Computed values

Calculations on Cu migration by the interstitial mechanism in Cu2ZnSiS4 [Pmn21] (charge: 1, path: the easiest that leads in all three directions) with r2SCAN on a learned potential's paths yield an activation energy for migration in all three dimensions of 0.27 eV.